DFT results

- MgHf2O5 (Cmcm): DFT (r2SCAN) band gap's slope at 300 K (by thermal expansion) -0.09 meV/K, band gap's zero point shift (by thermal expansion) -27 meV, band gap's shift at 300 K (by thermal expansion) -42 meV